Computed values

With r2SCAN, we obtain for Fe3Al2B2 (space group Cmmm) an elastic shear modulus of 123 GPa and a Young's modulus E of 299 GPa.
Calculations on an atomically thin sheet of PdSe6I2 with HSE06+D3(BJ) yield an ionisation energy of 6.18 eV.
Calculations on CuMoSe4 (space group P-1) with HISS (remark: doubtful) yield a calculated energy band gap of 0.56 eV.
Calculations on CeCm4O10 (space group I4/mmm) with r2SCAN yield a ρλ along the worst axis of 70.8 ×10⁻¹⁶ Ω m² and a spin polarisation of the current of 100 %.
Calculations on Fe3Co2Ir3 (space group P4/mmm) with r2SCAN yield an average volume per atom of 12.6 Å^3/atom.
Calculations on a neutral strontium self-interstitial in SrIr2Zn (space group R-3m) (32-atom cell) with r2SCAN yield a density of states N(E) averaged over approximately EF ± 0.4 eV of 0.625 states/eV per atom.
Calculations on Ir3Bi2S2 (space group C2/m) with r2SCAN yield an avg. Bader charge (Ir) of -0.22 e, an avg. Bader charge (Bi) of 0.84 e and an avg. Bader charge (S) of -0.51 e.
Calculations on Ta5Pt (space group Cmmm) (on the lattice of V5Pt) with PET-OMat-S (machine-learned potential) (remark: without LO-TO splitting) yield a highest-frequency Γ mode without LO–TO splitting of 274 cm⁻¹.
Calculations on tin replacing germanium in Rh3Ge2 (space group P-3m1) (1 in 12) with PBEsol yield a ΔE_sub of 0.75 eV.
With GW (G₀W₀@r2SCAN), we obtain for Ba2Sc2O5 (space group Ima2) a calculated energy band gap of 4.64 eV.
Calculations on silver replacing calcium in cotunnite-type calcium dihydride (space group Pnma) (in the growth that favours it most) with r2SCAN with HSE06 band edges (remark: further charges may be stable) yield a defect formation enthalpy with the Fermi energy at midgap of 3.39 eV.
With PBEsol, we obtain for spinel magnesium scandium selenide (space group Fd-3m) an average volume per atom of 24.4 Å^3/atom.